{"compound": "MnFeSc2O6", "space_group": "P31m", "method": "r²SCAN+U, by a search for non-collinear orders", "total magnetization from a noncollinear calculation [μB per formula unit]": 0.00}
{"compound": "Immm Nb3B4(101) on Ia-3 Lu2O3(110)", "method": "r²SCAN+rVV10", "remark": "this method failed a lab check: work of separation", "work of separation per unit area [J/m²]": 2.20}
{"compound": "K₃YBi₂Te₆", "space_group": "C2/m", "method": "r²SCAN+rVV10", "DOS effective mass md* of the conduction band [m_0]": 0.85, "conduction-band effective DOS at 300 K [per cm³]": 2e+19, "spacing of the two lowest CBs [eV]": 0.37, "mh* [m_0]": 1.0, "hole DOS effective mass [m_0]": 5.6, "valence band effective density of states Nv at 300 K [per cm³]": 3.3e+20}
{"compound": "Ca3Ga2P4", "space_group": "C2/c", "system": "Mg on Ga's site, in the growth that favours it most", "method": "r²SCAN with HSE06 band edges", "defect formation energy at mid-gap [eV]": 0.10}
{"compound": "K₂EuSiSe₅", "space_group": "P2₁/c", "experiment": "band gap = 2.0 eV (monoclinic)", "method": "r²SCAN+D4", "calculated band-gap energy [eV]": 0.45}
{"compound": "Hf₄IrSi", "space_group": "P4/mcc", "method": "DFT-r2SCAN", "average net Bader charge per Hf atom [e]": 1.00, "average net Bader charge per Ir atom [e]": -2.22, "average net Bader charge per Si atom [e]": -1.79}
{"compound": "Sr2Au3Si", "space_group": "Pmm2", "system": "(010) surface, ending in SrAu2 over SrAuSi", "method": "DFT-r2SCAN", "vacuum work function [eV]": 3.24}
{"compound": "SrAuZn₂In", "space_group": "I4mm", "method": "DFT-r2SCAN", "calculated SOC-corrected band gap [eV]": 0.00}